Calculations on HgPb2Cl4 in C2/m with PBEsol yield a calculated VBM–CBM gap of 1.8 eV.